Crystal, Symmetry, System, Method, Remark, B0 [GPa]
Sc6AsSe5, "C2/m, #12", -, DFT-PBEsol, -, 89
MnV3(PO4)4, Pm, -, r2SCAN+U, -, 65
Mg2PtSi, "P63/mmc, #194", -, DFT (r2SCAN), -, 109
ZrAgIn2, "P4/mmm, #123", -, DFT-PBEsol, -, 101
Fe2PdAlC, P4/mmm, -, DFT (r2SCAN), doubtful, 170
cubic SmH2, -, -, DFT (r2SCAN), -, 80
LaAu2AlSi, "P4/nmm, #129", -, DFT (r2SCAN), -, 112
Zr2Ta2Mn3, "P6/mmm, #191", -, DFT (r2SCAN), -, 122
CaCu2AlS4, "I-42m, #121", -, DFT-PBEsol, -, 70
TiPtPb, "F-43m, #216", on the lattice of HfPtPb, AM05, -, 97
SrIn8, "I4/mmm, #139", -, DFT-PBEsol, -, 40
ordered Cd0.5Hg0.25Zn0.25Se, "P-4m2, #115", -, Stillinger-Weber (force field), -, 56
Ti(TeO3)2, "P21/c, #14", -, DFT (r2SCAN), -, 42
Cu2MnGaTe4, "I-42m, #121", -, r2SCAN+rVV10, -, 54
Sr2Pt2Ag, "Immm, #71", -, DFT (r2SCAN), -, 75
Ba2IrH5, "I4mm, #107", -, DFT (r2SCAN), -, 39
Co2Pt4AuNi, "P4mm, #99", -, PET-OMat-S (machine-learned potential), -, 187
Nb3Pd, "Cmmm, #65", -, DFT (r2SCAN), -, 187
AuAlSeS, "R3m, #160", -, DFT (r2SCAN), -, 78
Ag3NO3S, R3c, -, DFT-PBEsol, -, 45
TmMn6Sn6, "P6/mmm, #191", -, DFT (r2SCAN), -, 65
KLi3GeO4, "P-1, #2", -, DFT (r2SCAN), -, 68
TiTa2S6, "P-31m, #162", -, r2SCAN+rVV10, -, 47
Ca2Ag4Zn3Al, "P-4m2, #115", -, DFT (r2SCAN), -, 66
ordered Zr0.5Ti0.5Cu2, "P4/mmm, #123", -, DFT (r2SCAN), -, 142
Ba2FeH6, "Fm-3m, #225", -, DFT-PBEsol, -, 47
Ta6Zn7, "R-3m, #166", -, DFT (r2SCAN), -, 180
YCuZnP2, "P3m1, #156", -, DFT (r2SCAN), -, 99
SrMgZn, "P4/nmm, #129", -, DFT (r2SCAN), -, 30
AgRh2F11, "I4/mcm, #140", -, DFT (r2SCAN), -, 38
C3BiH9, P-1, -, r2SCAN+rVV10, -, 8
C9H11ClN4, "P-1, #2", -, r2SCAN+rVV10, -, 11